{"compound": "Nb6GeSb", "space_group": "Pm-3", "method": "DFT (r2SCAN)", "stiffness coefficient c11 [GPa]": 285, "stiffness coefficient c12 [GPa]": 130, "stiffness coefficient c44 [GPa]": 63.1}
{"compound": "ZnFeO2", "space_group": "Amm2", "method": "r2SCAN+U", "theoretical VBM–CBM gap [eV]": 0.35}
{"compound": "SrPd2In", "space_group": "Pmma", "system": "+2% biaxial strain in the (001) plane, other dimensions held", "method": "vdW-DF-cx", "theoretical VBM–CBM gap [eV]": 0.00}
{"compound": "Fe2Co6Ca3Sr5O24", "space_group": "P1", "method": "hybrid DFT (HSE06)", "theoretical VBM–CBM gap [eV]": 0.00}
{"compound": "PuYCs2O6", "space_group": "Fm-3m", "method": "DFT (r2SCAN)", "shortest Pu–O distance [Å]": 2.03, "shortest Y–O distance [Å]": 2.33, "shortest Cs–O distance [Å]": 3.09}
{"compound": "ZrLa4N4", "space_group": "R-3m", "method": "DFT (r2SCAN)", "plasma frequency along the a axis [eV]": 3.66, "ω_p (E ∥ b) [eV]": 3.66, "ħω_p,c [eV]": 3.04}
{"compound": "Cs2TlIn3I6", "space_group": "C2/m", "method": "r2SCAN+rVV10", "energy above the convex hull [meV per atom]": 52, "E_coh per atom [eV/atom]": 2.64, "density [g/cc]": 4.93, "SOC-corrected formation energy [eV/atom]": -0.904}
{"compound": "lead-tin yellow type I (SnPb2O4)", "space_group": "P42/mbc", "method": "the study of doping limits (r2SCAN, against HSE06's band edges)", "p-type doping limit above the VBM [eV]": 0.13, "upper limit of the Fermi level under n-type doping, measured down from the CBM [eV]": -0.09}